r²SCAN0 predicts that Sr$_{8}$Zr$_{7}$VO$_{24}$ [P$\bar{1}$, triclinic] has a cell volume V of 536.4 Å³, a number of atoms in the cell of 40 and a volume per atom of 13.41 Å³.
WC predicts that Mn$_{2}$Cu$_{3}$Ge [P6$_{3}$/mmc, hexagonal] (remark: not the ground state) has a cell volume V of 155.4 Å³, a number of formula units Z of 2 and a volume per atom of 12.95 Å³.
r2SCAN gives Cd₂Zn₂KAs₃ [R-3m, No. 166] a cell volume V (hexagonal axes, 24 atoms) of 584.9 Å³.
HSE06 predicts that Ti6CoAg [I4/mmm] has a cell volume V of 255.6 Å³ and a number of atoms in the cell of 16.
PBEsol gives Ge3Sn3N8 [R-3m] a cell volume V (hexagonal axes) of 485.7 Å³ and a number of formula units Z of 3.
PET-OMat-S (machine-learned potential) gives YCrO$_{4}$ (yttrium chromate(V)) [I4$_{1}$/a, tetragonal] a cell volume V (Z = 4) of 289.8 Å³ and a volume per atom of 12.08 Å³.
r2SCAN predicts that Na$_{8}$(O$_{2}$)(PO$_{4}$)$_{2}$ [P$\bar{1}$, triclinic] has a cell volume V (20 atoms) of 264.6 Å³ and a volume per atom of 13.23 Å³.
r²SCAN+U gives KAgNiF$_{6}$ [F$\bar{4}$3m, cubic] a cell volume V of 478.8 Å³, a number of formula units Z of 4 and a volume per atom of 13.30 Å³.
r2SCAN predicts that GaVO$_{4}$ (gallium vanadate) [Pnc2, orthorhombic] has a cell volume V (12 atoms) of 117.1 Å³ and a volume per atom of 9.760 Å³.
BLYP gives Na$_{2}$O$_{2}$ (sodium peroxide) [P$\bar{6}$2m, hexagonal] a cell volume V of 156.5 Å³ and a number of atoms in the cell of 12.
r2SCAN gives Mo19N27 [P31m] a cell volume V (46 atoms) of 459.5 Å³ and a volume per atom of 9.990 Å³.
PBE predicts that CoNi2Be5 [P4/mmm] has a cell volume V (8 atoms) of 68.88 Å³.
PBE predicts that beta-Ga2Se3 [Cc] has a cell volume V of 523.8 Å³, a number of formula units Z of 4 and a volume per atom of 26.19 Å³.
PBEsol gives Heusler MnRh2Ge [Fm-3m] a cell volume V of 215.3 Å³, a number of formula units Z of 4 and a volume per atom of 13.46 Å³.
r²SCAN+D3(BJ)-ATM predicts that ZrMo$_{2}$N$_{3}$ [R32, rhombohedral] has a cell volume V (hexagonal axes) of 379.4 Å³ and a number of formula units Z of 6.
SCAN gives GeSiC$_{2}$ [R3m, rhombohedral] a cell volume V (hexagonal axes) of 139.3 Å³, a number of formula units Z of 3 and a volume per atom of 11.61 Å³.